First-principles data

AuIr2Y4 [No. 166]
functional: r²SCAN
minimum Y–Ir interatomic distance: 2.89 Å
minimum Y–Au interatomic distance: 3.02 Å

Pt9VZr2 [No. 123]
functional: r²SCAN
minimum Pt–Pt interatomic distance: 2.77 Å
minimum V–Pt interatomic distance: 2.77 Å
minimum Zr–Pt interatomic distance: 2.82 Å

CeNa2ScSe4 [No. 10]
functional: r²SCAN+rVV10
minimum Sc–Se interatomic distance: 2.75 Å
minimum Ce–Se interatomic distance: 2.93 Å
minimum Na–Se interatomic distance: 2.93 Å

As4Ba4Nb [No. 137]
functional: r²SCAN+rVV10
minimum Nb–As interatomic distance: 2.50 Å
minimum Ba–As interatomic distance: 3.36 Å

MnMoF5 [C2/c]
functional: r²SCAN+U
minimum Mn–F interatomic distance: 2.02 Å
minimum Mo–F interatomic distance: 2.04 Å

MnSb2Zr [No. 164]
functional: r²SCAN
minimum Mn–Sb interatomic distance: 2.80 Å
minimum Zr–Sb interatomic distance: 2.94 Å

Al5Rh6Zn [No. 65]
functional: r²SCAN
minimum Rh–Al interatomic distance: 2.56 Å
minimum Rh–Zn interatomic distance: 2.59 Å

BiZn5 [No. 191]
functional: r²SCAN
minimum Zn–Zn interatomic distance: 2.62 Å
minimum Zn–Bi interatomic distance: 3.12 Å

Na3Pa2ZrTe6 [C2/m]
functional: r²SCAN+rVV10
minimum Zr–Te interatomic distance: 3.00 Å
minimum Pa–Te interatomic distance: 3.10 Å
minimum Na–Te interatomic distance: 3.15 Å

Mg3Ir3Ga2 [Immm]
functional: r²SCAN
minimum Ir–Ga interatomic distance: 2.55 Å
minimum Mg–Ir interatomic distance: 2.65 Å

Sb2Ti [No. 140]
functional: r²SCAN
minimum Sb–Sb interatomic distance: 2.87 Å
minimum Ti–Ti interatomic distance: 2.90 Å

LiAuGa2Te4 [I-4]
functional: r²SCAN+rVV10
minimum Ga–Te interatomic distance: 2.63 Å
minimum Li–Te interatomic distance: 2.70 Å
minimum Au–Te interatomic distance: 2.73 Å

AlIr2LaZr [No. 119]
functional: r²SCAN
minimum Ir–Al interatomic distance: 2.65 Å
minimum Zr–Ir interatomic distance: 2.65 Å
minimum La–Ir interatomic distance: 3.26 Å

HfSc5Zr2 [No. 55]
functional: r²SCAN
minimum Sc–Zr interatomic distance: 3.13 Å
minimum Hf–Zr interatomic distance: 3.15 Å
minimum Sc–Hf interatomic distance: 3.19 Å
minimum Sc–Sc interatomic distance: 3.20 Å

CCa2Co2Si [No. 71]
functional: r²SCAN
minimum Co–C interatomic distance: 1.75 Å
minimum Co–Si interatomic distance: 2.28 Å
minimum Ca–C interatomic distance: 2.55 Å

BaIrSb2 [No. 63]
functional: r²SCAN+rVV10
minimum Ir–Sb interatomic distance: 2.60 Å
minimum Ba–Sb interatomic distance: 3.58 Å

Cu2SnY2 [No. 127]
functional: r²SCAN
minimum Cu–Cu interatomic distance: 2.50 Å
minimum Y–Cu interatomic distance: 2.90 Å
minimum Cu–Sn interatomic distance: 2.95 Å

K5V3Cl12 [P-62m]
functional: r²SCAN+U+rVV10
minimum V–Cl interatomic distance: 2.44 Å
minimum K–Cl interatomic distance: 3.05 Å

CsNaTiTe3 [C2/c]
functional: r²SCAN+rVV10
minimum Ti–Te interatomic distance: 2.55 Å
minimum Na–Te interatomic distance: 3.02 Å
minimum Cs–Te interatomic distance: 3.80 Å

AgHfS4Sc [No. 74]
functional: r²SCAN
minimum Ag–S interatomic distance: 2.49 Å
minimum Hf–S interatomic distance: 2.53 Å
minimum Sc–S interatomic distance: 2.58 Å

CaMg2Sr8 [No. 12]
functional: r²SCAN
minimum Sr–Mg interatomic distance: 3.55 Å
minimum Sr–Ca interatomic distance: 3.90 Å

CuS5Sr2Te [No. 36]
functional: r²SCAN
minimum Cu–S interatomic distance: 2.17 Å
minimum Te–S interatomic distance: 2.45 Å
minimum Sr–S interatomic distance: 2.94 Å

LaPt3Zn2 [No. 191]
functional: r²SCAN
minimum Pt–Zn interatomic distance: 2.57 Å
minimum La–Zn interatomic distance: 3.22 Å

BaRh3Si6 [No. 63]
functional: r²SCAN
minimum Rh–Si interatomic distance: 2.24 Å
minimum Si–Si interatomic distance: 2.42 Å
minimum Ba–Si interatomic distance: 3.20 Å

BiIO2Pb [No. 63]
functional: r²SCAN
minimum Bi–O interatomic distance: 2.25 Å
minimum Pb–O interatomic distance: 2.47 Å
minimum Pb–I interatomic distance: 3.55 Å

RbSi3BO8 [C2]
functional: r²SCAN
minimum B–O interatomic distance: 1.46 Å
minimum Si–O interatomic distance: 1.59 Å
minimum Rb–O interatomic distance: 2.86 Å

C14H10N8S2 [No. 2]
functional: r²SCAN+rVV10
minimum C–H interatomic distance: 1.08 Å
minimum N–N interatomic distance: 1.29 Å
minimum C–N interatomic distance: 1.32 Å
minimum C–C interatomic distance: 1.39 Å
minimum C–S interatomic distance: 1.75 Å

BrCLiO2 [No. 59]
functional: r²SCAN+rVV10
minimum C–O interatomic distance: 1.16 Å
minimum Li–O interatomic distance: 2.27 Å
minimum Li–Br interatomic distance: 2.62 Å

CaNiGa3Ge [I4mm]
functional: r²SCAN
minimum Ni–Ge interatomic distance: 2.29 Å
minimum Ni–Ga interatomic distance: 2.34 Å
minimum Ca–Ge interatomic distance: 2.96 Å

CsRb2F3 [Immm]
functional: r²SCAN
minimum Rb–F interatomic distance: 2.79 Å
minimum Cs–F interatomic distance: 2.89 Å

C7H9NO2S [No. 1]
functional: r²SCAN+rVV10
minimum H–N interatomic distance: 1.02 Å
minimum C–H interatomic distance: 1.08 Å
minimum C–C interatomic distance: 1.39 Å
minimum O–S interatomic distance: 1.44 Å

C2OSc8 [No. 12]
functional: r²SCAN
minimum Sc–C interatomic distance: 2.21 Å
minimum Sc–O interatomic distance: 2.22 Å